Simulation summary

Compound & Symmetry & Functional & Remark & Result \\
\hline
trigonal NbW$_{3}$Se$_{5}$Te$_{3}$ & P3m1 & rVV10 & - & unit cell volume 283.5 Å³; number of formula units Z 1; volume per atom 23.63 Å³ \\
In2SSb2SeTe4 & Cm & SCAN+rVV10 & - & unit cell volume 597.7 Å³; number of formula units Z 2; volume per atom 29.88 Å³ \\
tetragonal FeCoIn & I4mm & SevenNet-0 (machine-learned potential) & doubtful: it relaxed to a cell whose proportions differ from the given one's by over 8% & unit cell volume 88.21 Å³; number of atoms in the cell 6; volume per atom 14.70 Å³ \\
monoclinic TlVS$_{2}$O$_{8}$ & C2/m & GGA-PBEsol & - & volume of the unit cell 346.1 Å³; number of formula units Z 2 \\
half-Heusler ThRhSb & - & GGA-PBEsol & - & volume of the conventional unit cell (Z = 4) 293.0 Å³; volume per atom 24.42 Å³ \\
trigonal Nd$_{4}$N$_{2}$Cl$_{3}$ & P$\bar{3}$m1 & vdW-DF3-opt2 & - & cell volume V 192.4 Å³; number of formula units Z 1; volume per atom 21.38 Å³ \\
C19H16O2 & P-1 & r2SCAN+rVV10 & - & cell volume (Z = 2) 682.3 Å³; volume per atom 9.220 Å³ \\
orthorhombic yttrium indium oxide (YInO$_{3}$) & Pnma & PET-OMat-S+D3(BJ) (machine-learned potential) & - & conventional cell volume (20 atoms) 261.7 Å³ \\
cubic CuZr$_{4}$Se$_{4}$ & P$\bar{4}$3m & GGA-PBE & - & unit cell volume 182.9 Å³; number of atoms in the cell 9 \\
monoclinic Cs$_{2}$SnP$_{2}$Se$_{6}$ & P2$_{1}$/c & r²SCAN & - & cell volume (44 atoms) 1526 Å³; volume per atom 34.68 Å³ \\
AsSbS3 & C2/m & PET-OMat-S+D3(BJ) (machine-learned potential) & - & volume of the unit cell 452.6 Å³; number of atoms in the cell 20 \\
monoclinic Rb$_{2}$SnCd$_{2}$Te$_{4}$ & C2/m & HSE & - & volume of the conventional unit cell (Z = 2) 667.6 Å³; volume per atom 37.09 Å³ \\
tetragonal lead chloride iodide (PbICl) & P4/nmm & r2SCAN+rVV10 & - & unit-cell volume (Z = 2) 182.1 Å³ \\
orthorhombic HgZn$_{3}$S$_{4}$ & Pmn2$_{1}$ & r²SCAN & - & unit-cell volume 336.0 Å³; number of formula units Z 2 \\
tetragonal NbMnPt$_{2}$ & I4/mmm & SevenNet-l3i5 (machine-learned potential) & not the ground state & unit cell volume (8 atoms) 123.7 Å³ \\
monoclinic SrCoRuO$_{5}$ & P2$_{1}$/c & r²SCAN & - & cell volume 389.8 Å³; number of atoms in the cell 32 \\
orthorhombic HfNbTi$_{2}$C$_{4}$ & Pmm2 & r2SCAN+SOC & - & conventional cell volume (Z = 1) 88.10 Å³ \\
rhombohedral SrRhF$_{6}$ & R$\bar{3}$m & r²SCAN & - & volume of the unit cell (hexagonal axes) 315.1 Å³; number of atoms in the cell 24 \\
tetragonal Sr$_{5}$SSe$_{4}$ & I4/mmm & MACE-MPA-0 (machine-learned potential) & - & unit-cell volume (20 atoms) 612.0 Å³ \\
CuAl7Ti8N16 & P-1 & GGA-PBEsol & - & unit cell volume 285.8 Å³; number of formula units Z 1 \\
hexagonal HfRuC & P$\bar{6}$2m & GGA-PBE & - & volume of the conventional unit cell 112.9 Å³; number of formula units Z 3 \\
CdPSeTe2 & C2/m & HSE06+D3 & - & cell volume 587.4 Å³; number of formula units Z 4; volume per atom 29.37 Å³ \\
trigonal InSiS$_{3}$ & P$\bar{3}$1m & HSE06+D3 & - & unit-cell volume 222.7 Å³; number of formula units Z 2 \\
chalcopyrite-type zinc silicon phosphide & - & GGA-PBE & - & unit-cell volume (Z = 4) 309.4 Å³ \\